{"compound": "Pd3Si", "space_group": "Pnma", "method": "PBE", "volume of the unit cell (Z = 4) [Å³]": 237.6}